| Crystal | Symmetry | Method | Result |
|---|---|---|---|
| Li1 O6 Sc1 Sn2 | R3, no. 146 | r2SCAN meta-GGA | cell volume V (hexagonal axes, 30 atoms) 343.9 Å³ |
| As1 Ga1 In3 P1 Sb2 | Cm, no. 8 | r2SCAN meta-GGA | unit-cell volume 470.9 Å³; number of formula units Z 2; volume per atom 29.43 Å³ |